Simulation summary

Compound & Space group & Case & Method & Remark & Result \\
\hline
BaZrO$_{3}$ & I4/mcm, #140 & zirconium interstitial (Zr$_{\mathrm{i}}$) & DD-RSH-CAM & further charges may be stable & trap level E$_{t}$ − E$_{v}$ (4+/3+) 4.08 eV; trap depth E$_{c}$ − E$_{t}$ (4+/3+) 1.74 eV; trap level E$_{t}$ − E$_{v}$ (3+/2+) 4.71 eV; trap depth E$_{c}$ − E$_{t}$ (3+/2+) 1.11 eV; trap level E$_{t}$ − E$_{v}$ (2+/0) 4.91 eV; trap depth E$_{c}$ − E$_{t}$ (2+/0) 0.92 eV \\
calcium-ferrite-type CaCo$_{2}$O$_{4}$ & - & fluorine at the oxygen position (F$_{\mathrm{O}}$), 4c position, (x, y, z) = (0.3, 0.25, 0.85) & HSE06 & further charges may be stable & trap level E$_{t}$ − E$_{v}$ (+/0) 1.36 eV; trap depth E$_{c}$ − E$_{t}$ (+/0) 2.20 eV \\
romarchite (SnO) & - & chlorine at the oxygen position (Cl$_{\mathrm{O}}$) & r2SCAN+rVV10 with HSE06 band edges & further charges may be stable & trap level E$_{t}$ − E$_{v}$ (+/0) 0.26 eV; trap depth E$_{c}$ − E$_{t}$ (+/0) 0.01 eV \\
Li$_{4}$SeO$_{5}$ & C2/c, #15 & zinc at the lithium position (Zn$_{\mathrm{Li}}$), Wyck. 8f, x/a = 0.2, y/b = 0.34, z/c = 0.15 & HSE06 & - & trap level E$_{t}$ − E$_{v}$ (+/-) 3.46 eV; trap depth E$_{c}$ − E$_{t}$ (+/-) 1.35 eV \\
GaAl$_{3}$O$_{6}$ & P$\bar{1}$, #2 & oxygen interstitial (O$_{\mathrm{i}}$) & r2SCAN with HSE06 band edges & further charges may be stable & trap level E$_{t}$ − E$_{v}$ (0/-) 3.05 eV; trap depth E$_{c}$ − E$_{t}$ (0/-) 2.71 eV; trap level E$_{t}$ − E$_{v}$ (-/2-) 3.52 eV; trap depth E$_{c}$ − E$_{t}$ (-/2-) 2.25 eV \\
orthorhombic-I ZrO$_{2}$ & - & aluminum at the zirconium position (Al$_{\mathrm{Zr}}$) & r2SCAN with HSE06 band edges & - & trap level E$_{t}$ − E$_{v}$ (2+/+) 1.03 eV; trap depth E$_{c}$ − E$_{t}$ (2+/+) 4.35 eV; trap level E$_{t}$ − E$_{v}$ (+/-) 1.40 eV; trap depth E$_{c}$ − E$_{t}$ (+/-) 3.98 eV \\
K2AgSb3O9 & Pn-3 & Sb on Ag's site & HSE06 & further charges may be stable & trap level E$_{t}$ − E$_{v}$ (2+/+) 1.41 eV; trap depth E$_{c}$ − E$_{t}$ (2+/+) 1.51 eV \\
WMoTe$_{2}$Se$_{2}$ & P$\bar{6}$m2, #187 & hydrogen in an interstitial position (H$_{\mathrm{i}}$) & r2SCAN+rVV10 with HSE06 band edges & - & trap level E$_{t}$ − E$_{v}$ (+/0) 1.02 eV; trap depth E$_{c}$ − E$_{t}$ (+/0) 0.03 eV \\
MoSeS & P$\bar{6}$m2, #187 & sulfur-on-molybdenum antisite defect (S$_{\mathrm{Mo}}$), Wyckoff position 1d (1/3, 2/3, 0.5) & r2SCAN+rVV10 with HSE06 band edges & - & trap level E$_{t}$ − E$_{v}$ (+/0) 0.28 eV; trap depth E$_{c}$ − E$_{t}$ (+/0) 0.70 eV; trap level E$_{t}$ − E$_{v}$ (0/-) 0.89 eV; trap depth E$_{c}$ − E$_{t}$ (0/-) 0.09 eV \\
monoclinic CaGe$_{2}$O$_{5}$ & - & hydrogen in an interstitial position (H$_{\mathrm{i}}$) & r2SCAN with HSE06 band edges & - & trap level E$_{t}$ − E$_{v}$ (+/-) 4.15 eV; trap depth E$_{c}$ − E$_{t}$ (+/-) 0.47 eV \\
HP2-SiS$_{2}$ & P2$_{1}$/c, #14 & chlorine at the sulfur position (Cl$_{\mathrm{S}}$), 4e site (0.41, 0.14, 0.58) & r2SCAN with HSE06 band edges & - & trap level E$_{t}$ − E$_{v}$ (+/0) 2.51 eV; trap depth E$_{c}$ − E$_{t}$ (+/0) 1.35 eV; trap level E$_{t}$ − E$_{v}$ (0/-) 2.94 eV; trap depth E$_{c}$ − E$_{t}$ (0/-) 0.92 eV \\
Be2GeSiP4 & I-4 & Al on Ge's site & HSE06 & - & trap level E$_{t}$ − E$_{v}$ (0/-) 0.06 eV; trap depth E$_{c}$ − E$_{t}$ (0/-) 1.52 eV \\
Ruddlesden-Popper Sr$_{2}$HfO$_{4}$ & - & vacant strontium site (Va$_{\mathrm{Sr}}$) & HSE06 & The perfect crystal gains by a distortion that a defect or a carrier set off in another calculation, so it is probably unstable at 0 K, and these numbers are for the undistorted form & trap level E$_{t}$ − E$_{v}$ (0/2-) 1.17 eV; trap depth E$_{c}$ − E$_{t}$ (0/2-) 4.09 eV \\
CdZn$_{4}$Te$_{4}$S & Imm2, #44 & aluminum at the zinc position (Al$_{\mathrm{Zn}}$), crystallographic site 4d, (x, y, z) = (0, 0.41, 0.05) & DD-RSH-CAM & further charges may be stable & trap level E$_{t}$ − E$_{v}$ (+/-) 2.36 eV; trap depth E$_{c}$ − E$_{t}$ (+/-) 0.07 eV \\
Sr$_{2}$Al$_{6}$O$_{11}$ & Pnnm, #58 & vacant oxygen site (Va$_{\mathrm{O}}$), Wyckoff position 8h (0.15, 0.95, 0.16) & DD-RSH-CAM & further charges may be stable & trap level E$_{t}$ − E$_{v}$ (2+/+) 4.89 eV; trap depth E$_{c}$ − E$_{t}$ (2+/+) 3.25 eV; trap level E$_{t}$ − E$_{v}$ (+/0) 5.26 eV; trap depth E$_{c}$ − E$_{t}$ (+/0) 2.88 eV \\
alpha-V$_{2}$O$_{5}$ & Pmmn, #59 & lithium in an interstitial position (Li$_{\mathrm{i}}$) & r2SCAN+rVV10 with HSE06 band edges & further charges may be stable & trap level E$_{t}$ − E$_{v}$ (+/0) 2.83 eV; trap depth E$_{c}$ − E$_{t}$ (+/0) 0.43 eV \\
alpha-Al$_{2}$O$_{3}$ & R$\bar{3}$c, #167 & carbon at the aluminum position adjacent to gallium at the aluminum position (C$_{\mathrm{Al}}$–Ga$_{\mathrm{Al}}$) & PBE0 & C_Al–Ga_Al(-1) has rearranged away from the named sites; C_Al–Ga_Al(-4) has rearranged away from the named sites; the host may rearrange around C_Al–Ga_Al(-4); C_Al–Ga_Al(-4) may not be converged & trap level E$_{t}$ − E$_{v}$ (-/4-) 6.41 eV \\
Ga(IO$_{3}$)$_{3}$ & P6$_{3}$, #173 & nitrogen at the oxygen position (N$_{\mathrm{O}}$), 6c position, (x, y, z) = (0.13, 0.55, 0.79) & HSE06 & - & trap level E$_{t}$ − E$_{v}$ (3+/2+) 0.82 eV; trap depth E$_{c}$ − E$_{t}$ (3+/2+) 4.09 eV; trap level E$_{t}$ − E$_{v}$ (2+/+) 1.18 eV; trap depth E$_{c}$ − E$_{t}$ (2+/+) 3.72 eV; trap level E$_{t}$ − E$_{v}$ (+/0) 1.25 eV; trap depth E$_{c}$ − E$_{t}$ (+/0) 3.66 eV \\
Ag2CdGeTeSe3 & Cm & N on Te's site & r2SCAN+rVV10 with HSE06 band edges & - & trap level E$_{t}$ − E$_{v}$ (0/-) 0.03 eV; trap depth E$_{c}$ − E$_{t}$ (0/-) 0.66 eV \\
HgGa4As4Se & R3m & Mn on Ga's site, site 3a at 0 0 0.8 & r2SCAN+rVV10 with HSE06 band edges & - & trap level E$_{t}$ − E$_{v}$ (0/-) 0.11 eV; trap depth E$_{c}$ − E$_{t}$ (0/-) 0.88 eV \\
Mg$_{2}$CdTe$_{3}$ & Cc, #9 & cadmium-on-tellurium antisite defect (Cd$_{\mathrm{Te}}$), 4a (0.37, 0.09, 0.12) & r2SCAN+rVV10 with HSE06 band edges & - & trap level E$_{t}$ − E$_{v}$ (2+/+) 1.23 eV; trap depth E$_{c}$ − E$_{t}$ (2+/+) 1.48 eV; trap level E$_{t}$ − E$_{v}$ (+/0) 1.25 eV; trap depth E$_{c}$ − E$_{t}$ (+/0) 1.46 eV \\
β-Ga$_{2}$O$_{3}$ & - & sulfur at the oxygen position adjacent to a vacant gallium site (S$_{\mathrm{O}}$–Va$_{\mathrm{Ga}}$) & r2SCAN & S_O–v_Ga(+5) may not be converged; S_O–v_Ga(+3) can rearrange into a lower defect; S_O–v_Ga can rearrange into a lower defect & trap level E$_{t}$ − E$_{v}$ (5+/3+) 0.38 eV \\
MgSeO3 & Pnma & C on O's site, site 8d at 0.18 0.08 0.36 & r2SCAN with HSE06 band edges & - & trap level E$_{t}$ − E$_{v}$ (4+/2+) 1.52 eV; trap depth E$_{c}$ − E$_{t}$ (4+/2+) 4.09 eV; trap level E$_{t}$ − E$_{v}$ (2+/+) 1.84 eV; trap depth E$_{c}$ − E$_{t}$ (2+/+) 3.77 eV; trap level E$_{t}$ − E$_{v}$ (-/2-) 2.89 eV; trap depth E$_{c}$ − E$_{t}$ (-/2-) 2.73 eV \\
Mg$_{2}$Si$_{2}$AsP$_{3}$ & C2, #5 & oxygen at the arsenic position (O$_{\mathrm{As}}$) & HSE06 & - & trap level E$_{t}$ − E$_{v}$ (+/0) 1.17 eV; trap depth E$_{c}$ − E$_{t}$ (+/0) 0.76 eV; trap level E$_{t}$ − E$_{v}$ (0/-) 1.42 eV; trap depth E$_{c}$ − E$_{t}$ (0/-) 0.51 eV \\